DFT results

| compound | symmetry | method | result |
|---|---|---|---|
| K2ScUS4 | P2/m | r²SCAN | Sc atomic magnetic moment μ(Sc) 0.11 μ_B; U atomic magnetic moment μ(U) 2.44 μ_B |
| Sr2MnSbO6 | I4/m | r²SCAN+U | Mn atomic magnetic moment μ(Mn) 3.34 μ_B |
| K2U(BO3)2 | R-3m | r²SCAN+U | U atomic magnetic moment μ(U) 1.68 μ_B |
| Ce2USe5 | Pnma | r²SCAN+rVV10 | Ce atomic magnetic moment μ(Ce) 1.01 μ_B; U atomic magnetic moment μ(U) 1.95 μ_B |
| monoclinic Co4Ni8Pt | C2/m, No. 12 | r²SCAN | Pt atomic magnetic moment μ(Pt) 0.37 μ_B |
| tetragonal RaPa2S5 | I4/mcm, No. 140 | r²SCAN+rVV10 | Pa atomic magnetic moment μ(Pa) 0.78 μ_B |
| YSc3Cu2 | Pmc21 | r²SCAN | Y atomic magnetic moment μ(Y) 0.14 μ_B |
| trigonal RbNaMoF6 | P-31c, No. 163 | r²SCAN+U | Mo atomic magnetic moment μ(Mo) 1.12 μ_B |
| monoclinic Ag2VBr6 | C2/c, No. 15 | r²SCAN+U+rVV10 | V atomic magnetic moment μ(V) 1.11 μ_B |
| Ti2VMo | Fm-3m | r²SCAN | Ti atomic magnetic moment μ(Ti) 0.40 μ_B; V atomic magnetic moment μ(V) 2.04 μ_B; Mo atomic magnetic moment μ(Mo) -0.22 μ_B |
| tetragonal WCo8 | I4/mmm, No. 139 | r²SCAN | W atomic magnetic moment μ(W) -0.35 μ_B |
| cubic FeCoRhZn | F-43m, No. 216 | r²SCAN | Fe atomic magnetic moment μ(Fe) 3.13 μ_B; Co atomic magnetic moment μ(Co) 1.68 μ_B; Rh atomic magnetic moment μ(Rh) 0.44 μ_B; Zn atomic magnetic moment μ(Zn) -0.06 μ_B |
| orthorhombic VNi5Ir6 | Immm, No. 71 | r²SCAN | V atomic magnetic moment μ(V) -0.05 μ_B |